Within HSE06 + spin-orbit coupling, conduction electrons in HfZrO4 (space group Cmmm, orthorhombic) is found to have a maximum S²σ/τ at room temperature of 16 ×10¹⁰ W/(m K² s), a maximum S²σ/τ at 600 K of 47 ×10¹⁰ W/(m K² s) and a maximum S²σ/τ at 900 K of 85 ×10¹⁰ W/(m K² s).